1. orthorhombic BrCaCsI3Na [Pmc21]: r2SCAN unit-cell volume (Z = 4) 1123 Å³
2. rhombohedral OSZr [R-3m]: r2SCAN+D4 volume of the unit cell (hexagonal axes, Z = 6) 305.8 Å³, volume per atom 16.99 Å³
3. rhombohedral Pd2Se3 [R-3m]: r2SCAN+rVV10 cell volume V (hexagonal axes, Z = 6) 588.8 Å³, volume per atom 19.63 Å³
4. ilmenite-type MgO3Sn: rigid-ion Morse (force field) unit cell volume (hexagonal axes, 30 atoms) 343.6 Å³
5. orthorhombic GeSe [Cmcm]: rev-vdW-DF2 conventional cell volume 183.7 Å³, number of formula units Z 4
6. hexagonal Co4GeSi [P-6m2]: PBE unit cell volume 66.75 Å³, number of formula units Z 1
7. monoclinic Br6RhSnTl [C2]: vdW-DF-cx unit-cell volume 515.2 Å³, number of formula units Z 2
8. triclinic Pd2S2SeTe [P1]: rVV10 cell volume 271.1 Å³, number of formula units Z 2
9. rhombohedral Ag4CaSb2 [R-3m]: HSE06 cell volume (hexagonal axes, 21 atoms) 474.7 Å³
10. trigonal Hg3Mg3S4Te2 [P3m1]: r2SCAN cell volume 328.4 Å³, number of formula units Z 1, volume per atom 27.36 Å³
11. tiemannite (HgSe): PET-MAD-S 1.6+D3(BJ) (machine-learned potential) conventional cell volume (8 atoms) 234.3 Å³
12. monoclinic GeLi2O4Zn [Pc]: r2SCAN unit-cell volume (Z = 2) 172.5 Å³
13. ZrSnHf2Si4O16 [Immm]: PET-MAD-S 1.6 (machine-learned potential) unit cell volume 484.4 Å³, number of formula units Z 2, volume per atom 10.09 Å³
14. rhombohedral Ni8Ta5 [R-3m]: r2SCAN unit cell volume (hexagonal axes) 518.3 Å³, number of atoms in the cell 39, volume per atom 13.29 Å³
15. Na8AuHg2 [C2/m]: r2SCAN volume of the conventional unit cell (22 atoms) 617.8 Å³
16. trigonal C2TaTi [P-3m1]: LDA unit cell volume 123.7 Å³, number of formula units Z 3
17. Ta [Im-3m]: LDA unit cell volume (2 atoms) 34.67 Å³
18. tetragonal Lu3NiRu2 [P4/mmm]: PET-OMat-S (machine-learned potential) volume of the unit cell (Z = 1) 109.5 Å³
19. orthorhombic Ga5Hf2Zn [Cmmm]: HSE06 unit cell volume 272.6 Å³, number of formula units Z 2, volume per atom 17.04 Å³
20. ThGeO [Cmcm]: r2SCAN cell volume (Z = 4) 222.0 Å³
21. tetragonal GaGeRe [I4mm]: r2SCAN conventional cell volume (6 atoms) 86.52 Å³, volume per atom 14.42 Å³
22. rhombohedral Te3V2 [R-3]: r2SCAN (remark: not the ground state) unit cell volume (hexagonal axes, Z = 6) 758.9 Å³, volume per atom 25.30 Å³
23. cubic Mg [Fm-3m]: PBE volume of the conventional unit cell (4 atoms) 92.50 Å³
24. SrZnPF [P4/nmm]: r2SCAN volume of the conventional unit cell (8 atoms) 145.2 Å³
25. monoclinic Cd4Pd2Y3 [C2/m]: PBEsol cell volume 397.7 Å³, number of atoms in the cell 18, volume per atom 22.09 Å³
26. tetragonal In2O5SeSr3 [P4/mmm]: PBEsol cell volume (Z = 1) 189.8 Å³
27. Cd5STe4 [I-4m2]: LDA conventional cell volume (20 atoms) 622.4 Å³
28. Rb2MnBr4 [I4/mmm]: PBEsol (remark: not the ground state) unit cell volume (Z = 2) 466.4 Å³, volume per atom 33.31 Å³
29. MgZn2S2Se [Imm2]: PET-MAD-S 1.6 (machine-learned potential) conventional cell volume (Z = 2) 259.2 Å³, volume per atom 21.60 Å³
30. SrLa2Se4 [P2/m]: HSEsol conventional cell volume 230.8 Å³, number of formula units Z 1
31. tetragonal InLiMg2Te4 [I-42m]: HSE06 cell volume V 538.9 Å³, number of atoms in the cell 16, volume per atom 33.68 Å³
32. cubic Ba4SeTe3 [Pm-3m]: PBEsol unit cell volume 324.0 Å³, number of formula units Z 1